Calculated properties

When the complex formed by substitutional As and substitutional Pt (As_Si–Pt_Si) in diamond cubic elemental silicon (Fd-3m) is calculated with DFT (r2SCAN), the pair binding energy for As_Si^• + Pt_Si^× → (As_Si–Pt_Si)^• (energy released on pairing) is 0.46 eV and the pair binding energy for As_Si^• + Pt_Si′ → (As_Si–Pt_Si)^× (energy released on pairing) is 0.69 eV.
When In2Al3AgSe8 (P-4) is calculated with DFT-PBEsol, the electron effective mass m* is 0.15 m0.
When CsEuSe2O8 (R-3) is calculated with DFT (r2SCAN), the ab-plane hole mass is 12 m0 and the effective hole mass along the crystallographic c axis is 24 m0.
We ran hybrid DFT (HSE06) on CoTaSi (R-3m) and found that its heat of formation is -0.06 eV atom⁻¹.
We ran r²SCAN+rVV10 on aluminum strontium hafnium scandium oxide glass (Al0.39Sr0.26Hf0.23Sc0.12O1.485) (remark: a learned potential made the glass) and found that its mass per unit volume is 5.125 g/cm3, its Young's modulus E is 102.072 GPa, its ⟨CN_cation⟩ is 5.536, its bond length (mean) is 2.168 angstrom and its ΔE_form is -3.453 eV atom⁻¹.
We ran DFT-PBEsol on Ca2PdGe (Amm2) and found that its electron-phonon resistivity at 300 K is 39.6 uOhm cm.
When ordered In0.2Ga0.8As0.8P0.2 (R3m) is calculated with r²SCAN+rVV10, the G is 44 GPa and the elastic modulus is 110 GPa.
When ordered Ba0.75Sr0.25MoO4 (P1) is calculated with DFT (r2SCAN), the maximum thickness-shear-mode (TSM) coupling coefficient k² is 0.3 %, the maximum e_31,f of a clamped film is 0.11 C/m² and the maximum harvesting FOM (e_31,f)²/(ε_0ε_r) is 0.13 GPa.